Calculated properties

| Crystal | Space group | Functional | Weighted surface energy of the Wulff shape [J m⁻²] | Surface area fraction of the dominant form on the equilibrium crystal shape [%] | Flatness of the crystal's equilibrium form | Elongation of the Wulff shape | Sphericity Ψ of the equilibrium particle shape | Nanoparticle formation energy (size 5 nm) [eV/atom] |
|---|---|---|---|---|---|---|---|---|
| Ti4Si6SeS | Amm2 | r²SCAN | 0.67 | 69 | 4.4 | 1.09 | 0.64 | -0.647 |